First-principles data

Formula	Space group	Theory	Result
Mg₃Ni₅O₈	No. 166	r2SCAN+U	other spins edge below the valence band top 0.30 eV; other spins edge above the conduction band bottom 0.02 eV
C₄H₈N₄	No. 14	r2SCAN+rVV10	mean Bader basin volume (C) 8.4 Å³; mean Bader basin volume (H) 5.4 Å³; mean Bader basin volume (N) 13.7 Å³
Ba₂InZrO₆	No. 225	r2SCAN meta-GGA	mean Bader basin volume (Ba) 23.0 Å³; mean Bader basin volume (In) 11.0 Å³; mean Bader basin volume (Zr) 9.8 Å³; mean Bader basin volume (O) 14.0 Å³
Ac₃NiAl₂O₉	No. 164	r2SCAN+U	states at Fermi level with spin-orbit coupling 0.12 per eV per atom